Crystal, Space group, Method, Remark, ω_max(Γ) [cm⁻¹]
MoZrO₄, No. 141, r²SCAN+U, has imaginary modes; without LO-TO splitting, 687